DFT results

r2SCAN gives zinc sulfide (P3m1) (600 K) a lattice thermal conductivity of 11 W m⁻¹ K⁻¹, an isotope-pure lattice thermal conductivity (LTC) of 11 W m⁻¹ K⁻¹, a lattice thermal conductivity of a polycrystal with 100 nm grains of 5.6 W m⁻¹ K⁻¹, a lattice component of thermal diffusivity of 5.1 mm²/s, a volumetric heat capacity at constant volume of 2.06 MJ/(m³ K) and an anharmonic phonon line width in % of frequency (heat-capacity-weighted average) of 4.1.
r2SCAN predicts that tetragonal Ba2YCu3O6 (P4/mmm) (at 600 K) has a lattice thermal conductivity of 2.1 W m⁻¹ K⁻¹, an isotope-pure lattice thermal conductivity (LTC) of 2.1 W m⁻¹ K⁻¹, a lattice thermal conductivity of a polycrystal with 100 nm grains of 1.8 W m⁻¹ K⁻¹, a lattice component of thermal diffusivity of 0.77 mm²/s, a volumetric heat capacity at constant volume of 2.70 MJ/(m³ K) and an anharmonic phonon line width in % of frequency (heat-capacity-weighted average) of 7.4.